Computed values

BiSBr (P21/m) was studied in MACE-MPA-0+D3(BJ) (machine-learned potential), where its wavenumber of the lowest-lying optical phonon at the Brillouin zone centre (negative if imaginary) equals 39.95 cm^-1.
Rb2USb2Se6 (C2/m) was studied in r2SCAN+rVV10, where its NN U–Se separation equals 2.83 Å, its NN Sb–Se separation equals 2.86 Å and its NN Rb–Se separation equals 3.42 Å.
Within DFT-r2SCAN, SmZn2 (Imma) is found to have a r2SCAN superconducting gap anisotropy on the Fermi surface of 32 %, a r2SCAN superconducting coherence length in the clean limit of 104 nm, a clean-limit London penetration depth (r2SCAN) of 66 nm, a λep⟨(ħω)²⟩ with the r²SCAN functional of 108 meV² and an ω_log (r2SCAN) of 10.4 meV.
Within DFT-r2SCAN, CoAuS2 (R-3m) (calculated at 600 K) is found to have a 50% quantile of the κL-weighted phonon frequency distribution for a 100 nm grain size of 146 cm^-1 and a 90% quantile of the κL-weighted phonon frequency distribution for a 100 nm grain size of 252 cm^-1.
MnAl2I2Br6 (C2/m) was studied in DFT-HSE06, where its calculated smallest valence-to-conduction band separation at the same k-point equals 4.44 eV and its calculated band gap with SOC equals 4.27 eV.
Within DFT-r2SCAN, ordered Sr0.5Ca1.5UN3 (C2/m) is found to have an effective mass of electrons of 0.98 m_0.
Pt3Ge (I4/mcm) was studied in r2SCAN + spin-orbit coupling (remark: The undoped crystal's own electrons and holes change the coefficient by 10 μV/K or more up to 10²¹ per cm³ at 300 K, up to 10²¹ at 600 K and up to 10²¹ at 900 K, and the second set's often at heavier doping and lower temperature too. Those values hang on the overlap, and on giving electrons and holes the same relaxation time. HSE06 gives these bands no gap), where its undoped thermopower at room temperature with ∇T along a equals 32 μV K⁻¹, its undoped thermopower at 600 K with ∇T along a equals 17 μV K⁻¹, its undoped thermopower at 900 K with ∇T along a equals 4 μV K⁻¹, its thermopower S (undoped, c direction, 300 K) equals 48 μV K⁻¹, its thermopower S (undoped, c direction, 600 K) equals 57 μV K⁻¹ and its thermopower S (undoped, c direction, 900 K) equals 47 μV K⁻¹.
As on S's site in KPt2S3 (R-3m) (in the growth that favours it most) was studied in r2SCAN with HSE06 band edges, where its formation energy (charge +1, Fermi level at VBM) equals 0.70 eV, its formation energy (charge 0, Fermi level at VBM) equals 1.29 eV and its formation energy (charge -1, Fermi level at VBM) equals 2.36 eV.
Within r2SCAN+rVV10, La2PS (Pmmn) is found to have a formation energy of -2.19 eV/atom.
BaCaFe4O7 (Cc) was studied in r2SCAN+U shifted to the HSE06 gap, where its real part of the refractive index for E ∥ c at 589 nm equals 2.11, its refractive index along the b axis at 589 nm equals 2.14 and its refractive index at 589 nm for light polarized along a equals 2.17.
Within DFT-r2SCAN, Gd2Zn2SbAsO2 (P4mm) is found to have an electron effective mass mn* (density of states) of 0.26 m_0, an effective density of states for electrons at room temperature of 3.3e+18 cm^-3, an energy offset of the next same-spin conduction band of 0.10 eV, an absolute energy difference between the majority- and minority-spin conduction band edges of 0.07 eV, a hole mass of 0.34 m_0 and a hole DOS effective mass of 2.5 m_0.
When ZrC (Fm-3m) is measured, the longitudinal speed of sound is 8.24 km/s (298 K) and the Debye temperature is 690 K (NaCl type, from elastic constants). Within vdW-DF3-opt2, rock-salt ZrC (Fm-3m) is found to have a longitudinal wave velocity vl of 8.28 km s⁻¹, a shear sound velocity of 5.03 km s⁻¹ and a Debye temp. of 705 K.